Simulation summary

| crystal | space group | case | experiment | method | remark | result |
|---|---|---|---|---|---|---|
| Ba$_{3}$BeO$_{4}$ | R$\bar{3}$c | (0001)-oriented surface | - | HSE06, as a correction to r2SCAN+rVV10 | about 1.1 eV less on a face of like energy | surface ionisation energy by HSE06 4.17 eV; surface electron affinity by HSE06 -0.09 eV |
| Cd2ZnSe3 | Cmc21 | - | - | r2SCAN meta-GGA | - | net magnetic moment 0.00 μB/atom |
| Sc$_{2}$InAlC | P4/mmm | - | - | r2SCAN meta-GGA | - | unscreened plasma energy of free electrons 2.30 eV; lowest plasmon 14.09 eV; sunlight absorbed by an opaque piece 46 %; daylight through a 10 nm film 24 %; width of hyperbolic range 0.00 eV; mean interband ε2 from 800 to 2500 nm 31 |
| LiGdO$_{2}$ | Pnma | at a temperature of 300 K | - | r2SCAN meta-GGA | - | lattice thermal conductivity (a) 5.1 W/(m K); lattice thermal conductivity (b) 5.1 W/(m K); lattice thermal conductivity (c) 3.8 W/(m K) |
| InN (indium nitride) | F$\bar{4}$3m | at 15 GPa | InN (zincblende, F-43m) at ambient pressure: band gap = 0.61 eV (direct) | optB86b-vdW | - | theoretical band gap 0.00 eV |
| Ba$_{3}$Nb$_{2}$O$_{7}$ | Cmmm | - | - | r2SCAN+rVV10 | - | electrons per atom (filled shells, Ba 5p) 5.9; band centre from the Fermi level (filled shells, Ba 5p) -14.43 eV; electrons per atom (filled shells, Nb 4d) 2.9; band centre from the Fermi level (filled shells, Nb 4d) -5.20 eV; electrons per atom (filled shells, O 2p) 5.0; band centre from the Fermi level (filled shells, O 2p) -5.56 eV |
| HgZn$_{10}$Tl | I4$_{1}$/amd | (310)-oriented surface | - | GGA-PBEsol | - | surface energy 0.72 J/m2 |
| AgMoO$_{2}$(AsO$_{4}$) | P2$_{1}$2$_{1}$2$_{1}$ | - | - | r2SCAN meta-GGA | - | mean Bader basin volume (Ag) 20.3 Å³; mean Bader basin volume (Mo) 9.0 Å³; mean Bader basin volume (As) 7.5 Å³; mean Bader basin volume (O) 14.4 Å³ |